DFT results

ordered CdSe0.5Te0.5 [P-4m2] (ε_[100] = +3%, uniaxial) was studied in CHGNet 0.3.0+D3(BJ) (machine-learned potential) (remark: without LO-TO splitting), where its highest phonon wavenumber at q = 0 (without LO–TO splitting) equals 136 cm⁻¹.